{"formula": "Cu₇Mg₆", "sg": "R-3m, rhombohedral", "xc": "DFT (r2SCAN)", "resistivity times mean free path along worst axis [×10⁻¹⁶ Ω m²]": 13.0}
{"formula": "Sc2ZrRu3Si3", "sg": "Amm2", "xc": "DFT (r2SCAN)", "resistivity times mean free path along worst axis [×10⁻¹⁶ Ω m²]": 91.5, "spin polarisation of current [%]": 15}
{"formula": "EuPb₄Pd₂Yb", "sg": "Amm2, orthorhombic", "xc": "DFT (r2SCAN)", "resistivity times mean free path along worst axis [×10⁻¹⁶ Ω m²]": 22.5}
{"formula": "CGeSc₄Si", "sg": "Cmcm, orthorhombic", "xc": "DFT (r2SCAN)", "resistivity times mean free path along worst axis [×10⁻¹⁶ Ω m²]": 147}
{"formula": "Mn", "sg": "I4/mmm", "xc": "DFT (r2SCAN)", "resistivity times mean free path along worst axis [×10⁻¹⁶ Ω m²]": 7.73}
{"formula": "In₅La₂Ni₃", "sg": "Cmc2₁, orthorhombic", "xc": "DFT (r2SCAN)", "resistivity times mean free path along worst axis [×10⁻¹⁶ Ω m²]": 40.4}
{"formula": "GeIrSi₂Sr", "sg": "I4mm, tetragonal", "xc": "DFT (r2SCAN)", "resistivity times mean free path along worst axis [×10⁻¹⁶ Ω m²]": 20.8}
{"formula": "CaLaBi", "sg": "I4/mmm", "xc": "r²SCAN+rVV10", "resistivity times mean free path along worst axis [×10⁻¹⁶ Ω m²]": 287, "spin polarisation of current [%]": 23}
{"formula": "Tb2Rh3Sn5", "sg": "Cmc21", "xc": "DFT (r2SCAN)", "resistivity times mean free path along worst axis [×10⁻¹⁶ Ω m²]": 96.2}
{"formula": "CPS₂Y₄", "sg": "P2/m, monoclinic", "xc": "DFT (r2SCAN)", "resistivity times mean free path along worst axis [×10⁻¹⁶ Ω m²]": 27.2}
{"formula": "GaLaZn₁₁", "sg": "C2/m, monoclinic", "xc": "DFT (r2SCAN)", "resistivity times mean free path along worst axis [×10⁻¹⁶ Ω m²]": 18.5}
{"formula": "AuEuGe", "sg": "Imm2, orthorhombic", "xc": "DFT (r2SCAN)", "resistivity times mean free path along worst axis [×10⁻¹⁶ Ω m²]": 39.8, "spin polarisation of current [%]": 10}
{"formula": "MoVW₄", "sg": "C2/m, monoclinic", "xc": "DFT (r2SCAN)", "resistivity times mean free path along worst axis [×10⁻¹⁶ Ω m²]": 10.4}
{"formula": "Ba3Pd2Ag3", "sg": "Cmcm", "xc": "DFT (r2SCAN)", "resistivity times mean free path along worst axis [×10⁻¹⁶ Ω m²]": 50.4}
{"formula": "Ca2YZn6", "sg": "P6/mmm", "xc": "DFT (r2SCAN)", "resistivity times mean free path along worst axis [×10⁻¹⁶ Ω m²]": 13.0}
{"formula": "Ca2Ga2Sn", "sg": "Cmmm", "xc": "DFT (r2SCAN)", "resistivity times mean free path along worst axis [×10⁻¹⁶ Ω m²]": 25.5}